Calculated properties

SrIrO4 (C2/c) was studied in DFT-HSE06, where its optical permittivity ε_opt equals 4.96, its n equals 2.23, its double refraction equals 0.425, its sub-gap reflectivity R equals 0.145 and its electronic polarisability equals 12.3 Å³ per formula unit.